r2SCAN gives Li2MnSnS4 (Pc) a theoretical direct band gap deformation potential ∂E_g,dir/∂ln V of -0.39 eV, a normalized volume derivative of the magnetic moment, (V/M)(dM/dV) of 0.04 and a bulk modulus of 38.9 GPa. rVV10 gives ZnPbSSe (P-6m2) a lowest Γ-point phonon frequency excluding acoustic modes (imaginary reported as negative) of -56.74 1/cm. r2SCAN+rVV10 gives Cu2Se (C2/m) a geometric thickness of one layer (without vdW radii) of 3.95 Å, a stacking period per layer in the parent crystal of 6.79 Å and a shortest interlayer contact of 3.50 Å. r2SCAN gives Mg6Pd2Zn (P-3m1) a zz component of the Pd electric-field-gradient tensor in its principal axis system of -1.63 ×10²¹ V/m², an EFG asymmetry (Pd) of 0.00, a modulus of the palladium nuclear quadrupole coupling e²Qq/h of 26.0 MHz, a max. NQR freq. (Pd) of 7.80 MHz, a zz component of the Zn electric-field-gradient tensor in its principal axis system of 0.83 ×10²¹ V/m² and an EFG asymmetry (Zn) of 0.00. r2SCAN gives Ti4MnIn3 (P4/mmm) a normalized volume derivative of the magnetic moment, (V/M)(dM/dV) of 10.1 and a bulk modulus of 106 GPa. HSE06 predicts that AlSiON glass (22.2 at.% Al, 18.1 at.% Si, 40 at.% O and 19.7 at.% N) (remark: a learned potential made the glass) has a theoretical band gap (tail states included) of 4.289 eV. G₀W₀@r2SCAN predicts that Cd4As2I3 (Pa-3) (geometry: r2SCAN-rVV10) has a theoretical direct band gap of 2.35 eV. r2SCAN+rVV10 predicts that Ir(001) on LaInO3(001) (orthorhombic perovskite structure) (remark: this method failed a lab check: a work of adhesion's change between two substrates) has a reversible work per unit area to separate the interface into two free surfaces of 2.24 J/m², an adhesion energy W_ad (capped at twice the metal's surface energy) of 2.24 J/m² and a θ_c of 112 degrees. PBEsol gives MnCoF6 (R-3) (remark: not the ground state) a lowest Γ-point phonon frequency excluding acoustic modes (imaginary reported as negative) of 103.9 1/cm. PBEsol gives La3Mg3Ni2Ga (11-21) (P-62m) (non-spin-polarized) a γ_surf of 1.0 J/m². r2SCAN+rVV10 with HSE06 band edges predicts that Pnma GeS(100) on Fm-3m LiCl(100) has a valence-band edge of GeS above that of LiCl of 2.59 eV and a conduction-band edge of GeS above that of LiCl of -3.61 eV. PBEsol+D3(BJ) gives a 2D slab of MgSnSi2O6 (R3) (3L) (remark: doubtful) a surface electron affinity (EA) of 0.9 eV.